crystal & symmetry & theory & result \\
\hline
In$_{4}$GaP$_{2}$Sb$_{3}$ & R3m & BEEF-vdW & conventional cell volume (hexagonal axes) 948.3 Å³; number of formula units Z 3 \\
FeSn$_{2}$C$_{6}$P$_{6}$ & P$\bar{3}$1m & DFT (LDA) & volume of the conventional unit cell (15 atoms) 293.7 Å³ \\
Mn$_{4}$AlSnGe & P4mm & DFT-r2SCAN & unit-cell volume 220.5 Å³; number of formula units Z 2 \\
V4CN3 & Pm-3m & DFT-PBEsol & unit cell volume (8 atoms) 68.24 Å³ \\
Y$_{2}$NiGa & P4/mmm & DFT-r2SCAN & unit cell volume (4 atoms) 84.09 Å³ \\
BAl3P3Sb & Pmm2 & SG4 & cell volume 156.7 Å³; number of formula units Z 1; volume per atom 19.59 Å³ \\
Rb$_{4}$PdC$_{16}$Cl$_{6}$ & Cm & DFT-r2SCAN & volume of the unit cell (108 atoms) 2082 Å³ \\
CsNa$_{2}$Bi & Fm$\bar{3}$m & OFR2 & volume of the unit cell 534.2 Å³; number of formula units Z 4 \\
Na$_{4}$Ga$_{3}$Ge & Pmm2 & DFT-PBEsol & cell volume V (Z = 1) 207.7 Å³ \\
Gd6Os7Al16 & Fm-3m & PBE+U & cell volume V (Z = 4) 2051 Å³ \\
Sr$_{3}$GaN$_{3}$ & P6$_{3}$/m & DFT-HSE06 & unit cell volume 267.5 Å³; number of formula units Z 2; volume per atom 19.11 Å³ \\
CaTi$_{2}$S$_{5}$ & C2 & DFT-r2SCAN & conventional cell volume (48 atoms) 1037 Å³; volume per atom 21.61 Å³ \\
TaCoSi & Pnma & DFT-r2SCAN & conventional cell volume 156.6 Å³; number of formula units Z 4 \\
CuNiFeKrS4 & P21/c & r2SCAN+rVV10 & unit-cell volume (Z = 8) 1361 Å³ \\
Cs2LaBiSe4 & P2/m & PBEsol+D3(BJ) & cell volume V 260.5 Å³; number of atoms in the cell 8; volume per atom 32.57 Å³ \\
CuInPb$_{2}$ & Ccce & DFT-r2SCAN & unit cell volume (32 atoms) 800.6 Å³ \\